DFT results

Within r2SCAN meta-GGA, tetragonal CoCuSc2 (space group P4/mmm) is found to have a field gradient Vzz (Sc) of 0.80 ×10²¹ V/m², a field gradient's asymmetry (Sc) of 0.18, a quadrupole coupling size (Sc) of 4.26 MHz, a highest NQR line (Sc) of 0.910 MHz, a field gradient Vzz (Co) of -2.54 ×10²¹ V/m² and a field gradient's asymmetry (Co) of 0.00.
N on Se's site in Cu2CdSiSeS3 (space group Cm) (in the growth that favours it most) was studied in r²SCAN with HSE06 band edges (remark: further charges may be stable), where its formation energy with Fermi level in mid gap equals 2.62 eV.
Within r²SCAN+rVV10 on a learned potential's paths, magnesium diffusing interstitially in trigonal Bi2Mg2Sr (space group P-3m1) (ion charge: 2, path: the easiest) is found to have a migration barrier of 0.75 eV.
A H_i center in rhombohedral CdSe5Zn4 (space group R3m) (at the chemical potential limit most favorable to the defect) was studied in r²SCAN with HSE06 band edges, where its formation energy with Fermi level in mid gap equals 1.85 eV.